Simulation summary

Ti4TaN5 (space group Immm, orthorhombic)
functional: r²SCAN
cell volume V (Z = 2): 194.6 Å³

(KrF2)2·HF (space group Cm, monoclinic)
functional: r2SCAN+rVV10
cell volume V: 248.3 Å³
number of atoms in the cell: 16

ordered Ge0.5Si0.5O2 (space group I4_1md, tetragonal)
functional: rigid-ion Morse (force field)
cell volume V (24 atoms): 213.5 Å³

AuZnAs (space group P-43m, cubic)
functional: r²SCAN
cell volume V: 232.5 Å³
number of formula units Z: 4